With r2SCAN+rVV10, we obtain for Rb<sub>2</sub>AuO<sub>2</sub> (I4/mmm) an Au–O nearest-neighbor distance of 1.92 Å and a Rb–O nearest-neighbor distance of 2.81 Å.
Calculations on Zn<sub>4</sub>HgO<sub>5</sub> (I4/m) with PBEsol yield a lowest zone-center optical phonon frequency (negative if imaginary) of -64.69 1/cm.